Computed values

crystal  space group  system  theory  remark  result
MgTe  R-3m  -  MACE-MPA-0+D3(BJ) (machine-learned potential)  without LO-TO splitting  top zone-centre optical mode 257 cm⁻¹
SrAgKCl4  P21/m, #11  -  r2SCAN+rVV10  -  hole effective mass along the b axis 0.85 m_e; hole eff. mass (2° from a) 16 m_e; hole effective mass at 2 degrees from the direction perpendicular to the ab plane 19 m_e
NiSr2F6  P42/mnm, #136  -  hybrid DFT (HSE06)  -  calculated E_g^dir 6.47 eV
TiDyO3Cl  C2/m, #12  at 600 K  DFT (r2SCAN)  -  phonon thermal conductivity in the a direction inside one 100 nm grain 1.9 W m⁻¹ K⁻¹; intragrain lattice thermal conductivity along b for a grain size of 100 nm 2.8 W m⁻¹ K⁻¹; c-axis lattice thermal conductivity of a single 100 nm grain 1.1 W m⁻¹ K⁻¹
YCe2Tl3S6  C2/m, #12  -  hybrid DFT (HSE06)  -  calculated E_g^dir 2.70 eV
Be2MgS3  Cc, #9  -  hybrid DFT (HSE06)  -  ε_∞ 4.52; refractive index n 2.13; double refraction 0.006; sub-gap reflectivity R 0.130; high-frequency polarizability α_∞ 13.0 Å³ per formula unit
CuTlRbCl5  C2/c, #15  -  r2SCAN+U+rVV10  -  copper 3d band centre (filled states only, valence band top at zero) -1.16 eV; number of 3p electrons per chlorine atom in filled states 5.5; chlorine 3p band centre (filled states only, valence band top at zero) -2.59 eV
Mo4Nb2Ge3C3  C2/c, #15  -  DFT (r2SCAN)  -  average QTAIM charge of Nb 1.46 e; average QTAIM charge of Mo 0.94 e; average QTAIM charge of Ge -0.63 e; average QTAIM charge of C -1.60 e
Zn2PtMgSr  Imm2, #44  -  DFT (r2SCAN)  -  elastic stiffness C44 30.4 GPa; elastic stiffness C55 27.8 GPa; elastic stiffness C66 24.4 GPa
Er3Si5 on AlAs(110)  -  -  DFT (r2SCAN)  -  interfacial energy per unit area (γ_int) 0.36 J/m²
SnInAlSrO6  R3, #146  +1% biaxial strain in the (11-20) plane  RS-DDH  -  calculated VBM–CBM gap 5.63 eV
Y6NiZn5  Cmmm  -  DFT (r2SCAN)  -  heat of formation -0.37 eV atom⁻¹
C  Fd-3m  B on C's site next to a vacancy of C  hybrid DFT (HSE06)  B_C–v_C(-3) may not be converged; shallow levels aren't counted  most negative thermodynamically stable charge state -3 e
PtY4AsSe2  P2/m, #10  -  DFT (r2SCAN)  -  electronic DOS at the Fermi energy 0.60 per eV per atom
BaSbO2F  Cmcm  F vacancy  hybrid DFT (HSE06)  -  (0/1+) level relative to the valence band maximum 3.01 eV; (0/1+) level's depth below the conduction band minimum 0.99 eV; (1-/0) level relative to the valence band maximum 3.70 eV; (1-/0) level's depth below the conduction band minimum 0.30 eV
GaLaTeSe  Pm, #6  2 + 2 superlattice  TPSS  -  volume per atom 27.3 Å³ per atom
Zn2Pt6B  Fm-3m, #225  -  DFT (r2SCAN)  metallic, and in good metals electrons carry most of the heat  K/G 4.07; longitudinal sound velocity v_L 4.19 km/s; shear sound velocity 1.80 km/s; average acoustic velocity 2.04 km/s; Debye characteristic temperature 250 K; lower limit of lattice thermal conductivity 0.74 W m⁻¹ K⁻¹
GaY8Ge5  I-4, #82  -  DFT (r2SCAN)  -  average QTAIM charge of Y 1.59 e; average QTAIM charge of Ga -2.04 e; average QTAIM charge of Ge -2.14 e
C12H20N2O2  P-1, #2  -  r2SCAN+rVV10  -  hull distance 108 meV per atom; cohesion energy 4.54 eV atom⁻¹; density ρ 1.28 g/cm^3
C2/m Ni3Sn4(100) on P63/mmc Ti2AlN(0001)  -  -  r2SCAN+rVV10  -  shortest nearest-neighbor distance across the interface 2.32 Å
SnHf3O8  P2, #3  point defect Fe_Hf, site 1c at 0.5 0.5 0  r2SCAN with HSE06 band edges  further charges may be stable  (1+/2+) level relative to the valence band maximum 0.52 eV; (1+/2+) level's depth below the conduction band minimum 4.99 eV; (0/1+) level relative to the valence band maximum 1.58 eV; (0/1+) level's depth below the conduction band minimum 3.92 eV; (1-/0) level relative to the valence band maximum 1.64 eV; (1-/0) level's depth below the conduction band minimum 3.87 eV
SrCa2Te3  Immm  F on Te's site, site 4j at 0.5 0 0.17, in the growth that favours it most  r2SCAN+rVV10 with HSE06 band edges  further charges may be stable  ΔE_f(q = +1) with the Fermi energy at the VBM -0.72 eV; ΔE_f(q = 0) with the Fermi energy at the VBM 1.57 eV
Ga3W2Sc4C3  C2/c, #15  -  DFT (r2SCAN)  -  electronic DOS at the Fermi energy 0.36 per eV per atom
Cs4Rb2O  I4/mmm  -  DFT (r2SCAN)  -  volume per atom 72.8 Å³ per atom
Li3TaS4  P-43m  -  r2SCAN + SOC  -  VB spin splitting 0.00 meV; magnitude of the conduction-band spin splitting 0.00 meV
Sr2Sb2O5  Pnma, #62  -  r2SCAN shifted to the HSE06 gap  -  RI (long-wavelength limit) 2.00; ε_∞ 4.00; real refractive index (589 nm) 2.09; long-wavelength refractive-index anisotropy 0.114; birefringence at 589 nm 0.188; reciprocal dispersive power 14
V2CGe  P63/mmc  at 9 GPa  DFT-LDA  -  density of states within about 0.2 eV of the Fermi energy 0.605 states/eV per atom
Al6CuRh5  Cmmm, #65  -  WC  -  density of states within about 0.4 eV of the Fermi energy 0.388 states/eV per atom
Ag3ScP2O8  C2/m, #12  conduction electrons  r2SCAN + SOC  -  Seebeck coefficient at 300 K and a carrier concentration of 1e+18 cm⁻³ -433 μV/K; Seebeck coefficient at 300 K and a carrier concentration of 1e+19 cm⁻³ -240 μV/K; Seebeck coefficient at 300 K and a carrier concentration of 1e+20 cm⁻³ -85 μV/K; Seebeck coefficient at 300 K and a carrier concentration of 1e+21 cm⁻³ -20 μV/K
HgZnTe2  P-4m2  Zn on Hg's site, in the growth that favours it most  r2SCAN+rVV10 with HSE06 band edges  -  formation energy ΔE_f with the Fermi level at the center of the bandgap 0.00 eV
MgAgF6  P-1, #2  -  DFT (r2SCAN)  -  electron effective mass m* 13.00 m_e
VTiO3  R3c, #161  start: r²SCAN  spin-polarised G0W0@r2SCAN (with r2SCAN+U's spin-orbit coupling added)  -  splitting between majority- and minority-spin CBMs in r²SCAN-based G0W0 with spin-orbit interaction 0.00 eV; onset of unoccupied d states measured from the conduction band bottom (G0W0+SOC, r2SCAN starting point) 0.00 eV